Compound & Symmetry & System & Functional & Average lattice thermal conductivity at 300 K from the Boltzmann transport equation with r2SCAN [W m⁻¹ K⁻¹] & 300 K lattice thermal conductivity (LTC) in the lowest-κ direction from r2SCAN Boltzmann transport calculations [W m⁻¹ K⁻¹] & Lattice thermal conductivity anisotropy ratio κ_max/κ_min at 300 K (BTE, r2SCAN) & Mean fractional phonon linewidth ⟨Γ/ω⟩ at T = 300 K from vdW-corrected r²SCAN [%] & Proportion of κ_lat due to interband phonon tunnelling at 300 K (r2SCAN with vdW interactions) [%] \\
\hline
Ag2 Cs1 Ga1 Rb2 S4 & P21/c, #14 & temperature: 300 & Boltzmann equation in r²SCAN+rVV10 & 0.28 & 0.21 & 1.47 & 7.2 & 61 \\